SSe₂TeZn₄ in Pmm2, orthorhombic was studied in HSE06, where its distance from Te to its farthest first-shell neighbor equals 2.611 Å.
Rb2CuAgHfTe4 in C222 (at 1 GPa) was studied in HSE06, where its distance from Te to its farthest first-shell neighbor equals 2.819 Å and its relative change in volume ΔV/V0 equals -4.424 %.